Computed values

crystal	symmetry	method	remark	transverse elastic wave velocity in the polycrystal [km s⁻¹]	Debye temperature from elastic constants [K]
Nd₂Bi₃SbO₈I₂	I4mm	SevenNet-0 (machine-learned potential)	-	1.759	217.9
AgRhGeS₄	Imma	PBEsol	-	2.732	345.6
In₂Ga₃P₃S₃	Pmm2	PBEsol	-	2.408	281.7
scandium niobate	Cmmm	r2SCAN	-	4.537	657.0
KCdFBrCl	Cm	PET-MAD-S 1.6 (machine-learned potential)	-	1.343	151.8
Sc₄RhIn	P4/mmm	PBEsol	-	2.218	270.1
HfZr2TiN4	Fmmm	MACE-MPA-0 (machine-learned potential)	-	3.984	585.7
Sr₂CaMg₆N₆	P3̄1m	PET-OMAD-S (machine-learned potential)	-	4.589	627.3
Pd₅Au₃	Cmmm	PBEsol	-	1.805	243.8
ordered Cs₂Rb₀.₅K₀.₅Bi	P6̄	MACE-MPA-0 (machine-learned potential)	-	0.965	83.58
IrBiS	Pca2₁	PBEsol	-	2.541	313.6
WNi₅PtCu₅	Cm	EAM (force field)	doubtful: it relaxed to a cell whose proportions differ from the given one's by over 8%	2.117	312.3
ScZrP₂	Imma	MACE-MPA-0 (machine-learned potential)	-	4.306	536.8
MnPd₃Ni₁₂	P4/mmm	r2SCAN	-	3.068	450.7
AgCu₂AlO₄	I4̄2m	PBEsol	-	2.114	318.8
ordered InTe₀.₇₅S₀.₂₅	Pm	PBEsol	-	1.657	179.2